Calculated properties

TaNb2Bi3 (space group I41md); GGA-PBEsol; wavenumber of the lowest-lying optical phonon at the Brillouin zone centre (negative if imaginary): 33.86 cm^-1
FeSi-type RuSi, ε_biax = -3% in the (111) plane; GGA-PBEsol; wavenumber of the lowest-lying optical phonon at the Brillouin zone centre (negative if imaginary): 167.6 cm^-1
HfTiRuZn (space group I4/mmm); GGA-PBEsol; wavenumber of the lowest-lying optical phonon at the Brillouin zone centre (negative if imaginary): 104.2 cm^-1
KRbLaYTe4 (space group P2/m), ε_biax = +0.8% in the (001) plane; SOGGA; wavenumber of the lowest-lying optical phonon at the Brillouin zone centre (negative if imaginary): 44.42 cm^-1
TaIrNi (space group P63/mmc); HISS; wavenumber of the lowest-lying optical phonon at the Brillouin zone centre (negative if imaginary): 70.60 cm^-1
HfSeTe (space group P3m1), ε_biax = +1% in the (0001) plane; r2SCAN+D3(BJ); wavenumber of the lowest-lying optical phonon at the Brillouin zone centre (negative if imaginary): 91.28 cm^-1
InAl4SbAs4 (space group R3m); PET-OMAD-S (machine-learned potential); wavenumber of the lowest-lying optical phonon at the Brillouin zone centre (negative if imaginary): 35.78 cm^-1
Ga4TeS3 (space group P3m1), ε_biax = -2.25% in the (0001) plane; vdW-DF2; wavenumber of the lowest-lying optical phonon at the Brillouin zone centre (negative if imaginary): 13.84 cm^-1
Ba4Tl3InBi4 (space group Cm); PET-OMat-S (machine-learned potential); wavenumber of the lowest-lying optical phonon at the Brillouin zone centre (negative if imaginary): 29.90 cm^-1
Cs2MoF5 (space group P4/mmm); GGA-PBEsol (remark: not the ground state); wavenumber of the lowest-lying optical phonon at the Brillouin zone centre (negative if imaginary): 41.23 cm^-1
Ga4Te3Se (space group Pm), +1.5% [100]/[010] shear strain; HSE06+D3(BJ); wavenumber of the lowest-lying optical phonon at the Brillouin zone centre (negative if imaginary): 50.10 cm^-1
Ga2AlB2Sb5 (space group Cm); GGA-PBEsol; wavenumber of the lowest-lying optical phonon at the Brillouin zone centre (negative if imaginary): 41.54 cm^-1
Sr2CuN2 (space group I4/mmm); GGA-PBEsol; wavenumber of the lowest-lying optical phonon at the Brillouin zone centre (negative if imaginary): 108.7 cm^-1; basal-plane ρ_e-ph at room temperature: 28.23 uOhm cm; phonon-limited resistivity along the c axis at room temperature: 77.07 uOhm cm; total EPC strength λ: 0.225; electron MFP at room temperature: 6.036 nm
FrCsAt2 (space group P4/mmm), ε_biax = +0.8% in the (001) plane; r²SCAN; wavenumber of the lowest-lying optical phonon at the Brillouin zone centre (negative if imaginary): 28.27 cm^-1; average high-frequency dielectric constant: 3.420; n_∞ (orientational average): 1.849; n_e − n_o: -0.001
Na2TaNbO6 (space group Imm2); GGA-PBEsol; wavenumber of the lowest-lying optical phonon at the Brillouin zone centre (negative if imaginary): -115.6 cm^-1; average high-frequency dielectric constant: 5.242; n_∞ (orientational average): 2.289
LaCuSi (space group P63/mmc), uniaxial [11-20] strain of -4.5%, laterally clamped; r²SCAN; wavenumber of the lowest-lying optical phonon at the Brillouin zone centre (negative if imaginary): 78.21 cm^-1
YScNi4Ga2 (space group P-6m2); GGA-PBEsol; wavenumber of the lowest-lying optical phonon at the Brillouin zone centre (negative if imaginary): 87.63 cm^-1; basal-plane ρ_e-ph at room temperature: 15.71 uOhm cm; phonon-limited resistivity along the c axis at room temperature: 36.97 uOhm cm; total EPC strength λ: 0.338; electron MFP at room temperature: 6.138 nm
Y2CuZnAs2O2 (space group P-4m2), ε_biax = +0.8% in the (110) plane; HSE; wavenumber of the lowest-lying optical phonon at the Brillouin zone centre (negative if imaginary): 50.95 cm^-1
Mo3Rh2Co (space group P-6m2), external pressure of 8 GPa; HSE (remark: doubtful: the run may have ended in a false, metastable or unconverged electronic or spin state); wavenumber of the lowest-lying optical phonon at the Brillouin zone centre (negative if imaginary): -453.1 cm^-1
MgPd2Ga (space group P4/mmm); SOGGA; wavenumber of the lowest-lying optical phonon at the Brillouin zone centre (negative if imaginary): 122.8 cm^-1
BaIrF6 (space group R-3m), ε_biax = +0.75% in the (11-20) plane; SevenNet-l3i5 (machine-learned potential); wavenumber of the lowest-lying optical phonon at the Brillouin zone centre (negative if imaginary): 16.36 cm^-1
YPt3P (space group P4mm), ε_biax = -1% in the (001) plane; HSE; wavenumber of the lowest-lying optical phonon at the Brillouin zone centre (negative if imaginary): 79.39 cm^-1
RuNiCuGa (space group F-43m); PET-OMat-S (machine-learned potential); wavenumber of the lowest-lying optical phonon at the Brillouin zone centre (negative if imaginary): 171.5 cm^-1
Hg4SSe2Te (space group Amm2); GGA-PBEsol; wavenumber of the lowest-lying optical phonon at the Brillouin zone centre (negative if imaginary): 11.95 cm^-1